Simulation summary

Formula, Space group, Functional, Surface formation energy [J m-2]
(010)-oriented Ni₅Si surface, "Cmmm, No. 65", r²SCAN, 2.40